r2SCAN+rVV10 shifted to the HSE06 gap run on RbPuSnS₃ (space group P2₁/m) finished: refractive index at 589 nm (at 32° from c) = 2.32, refractive index at 589 nm (at 49° from a) = 2.63, refractive index at 589 nm (nearly perpendicular to the ac plane) = 2.88
r2SCAN+U shifted to the HSE06 gap run on Mg₁₄CoAlO₁₆ (space group P4/mmm) finished: refractive index at 589 nm (across c) = 1.77, refractive index at 589 nm (along c) = 1.78
r2SCAN+U shifted to the HSE06 gap run on double perovskite Mn₂FeSbO₆ finished: refractive index at 589 nm (at 44° from a) = 2.20, refractive index at 589 nm (at 13° from c) = 2.23, refractive index at 589 nm (nearly perpendicular to the ac plane) = 2.26
r2SCAN shifted to the HSE06 gap run on Cs₃Sr₂PuO₆ (space group C2/m) finished: refractive index at 589 nm (nearly perpendicular to the ab plane) = 1.88, refractive index at 589 nm (at 3° from a) = 1.91, refractive index at 589 nm (along b) = 1.92